Simulation summary

tetragonal Be₅Co₂Fe₈Si₅ (#87)
functional: r2SCAN
unit cell volume: 388.4 Å³
number of formula units Z: 2